Simulation summary

| Formula | Symmetry | Functional | Density [g/cm³] | Energy above competing phases [meV/atom] |
|---|---|---|---|---|
| Ba3 Fe3 O12 Y2 | P1 | r2SCAN+U | 5.76 | 65 |